Formula, Space group, Case, Theory, Remark, Result
TlSe-type KInS2, I4/mcm, at 300 K, r2SCAN, -, wavenumber below which vibrational modes carry 50% of the heat current 58 cm-1; wavenumber below which vibrational modes carry 90% of the heat current 127 cm-1
Pb2(SO4)F2, C2/c, Dy on Pb's site, HSE06, 4f levels left out, transition level (1-/1+) above E_v 4.05 eV; transition level (1-/1+) below E_c 1.00 eV